C49 TiSi$_2$(001) (Cmcm), terminated by half a layer of TiSi$_2$ over TiSi$_2$ by r²SCAN -> change in distance of the outermost Ti atoms from the slab midplane on relaxation -0.12 Å